Simulation summary

[r2SCAN] orthorhombic LuNiC2 (lutetium nickel carbide) (Amm2): real part of the dielectric constant at a wavelength of 633 nm = 8.8, dielectric loss factor ε″ at 633 nm wavelength = 15
[r2SCAN] orthorhombic Hf-Ru-Ga compound Hf5Ru6Ga (Immm): small-sphere absorption in water over the 400–700 nm range = 9.1 μm²/μm³, small-sphere absorption in water over the 700–1350 nm range = 3.6 μm²/μm³
[r2SCAN] monoclinic Cd2Sn2P3Sb (C2), Se atom occupying a P lattice site (Se_P) (site 2 of 2), 1 of 12 replaced: lattice parameter along the a axis = 13.38 Å, b-axis lattice constant = 6.116 Å, c lattice constant = 6.139 Å, mean dopant-site bond length (CN = 4) = 2.752 Å, atomic volume change ΔΩ/Ω_0 = 1.680 %
[PBEsol] rhombohedral AsP3 (R3): wavenumber of the lowest-lying optical phonon at the Brillouin zone centre (negative if imaginary) = 173.3 1/cm, directionally averaged lattice thermal conductivity κ_L at room temperature = 14.44 W m-1 K-1, basal-plane (⊥ c) lattice thermal conductivity at room temperature = 14.98 W m-1 K-1, κ_ph ∥ c at room temperature = 13.37 W m-1 K-1, mean κ_lat of the monoisotopic crystal at room temperature = 14.44 W m-1 K-1
[r2SCAN] MgHfAs2 (P3m1), (01-11) surface: surface energy σ = 0.7 J/m^2
[r2SCAN+D3(BJ)-ATM+SOC] monoclinic Hf4ZrS5Se5 (Cm), P atom occupying a Se lattice site (P_Se) (site 5 of 5), 1 of 10 replaced (remark: doubtful: it includes the strain energy of another functional's geometry): substitution energy = 2.4 eV
[r2SCAN] Pt2SnSb (P-6m2): small-sphere absorption in water over the 400–700 nm range = 19 μm²/μm³, small-sphere absorption in water over the 700–1350 nm range = 5.4 μm²/μm³
[r2SCAN with HSE06's shift] non-crystalline Hf0.49Al0.24Si0.15Sc0.12O1.149N0.447 (remark: a learned potential made the glass): calculated Tauc gap = 4.094 eV, refractive index at 633 nm = 2.115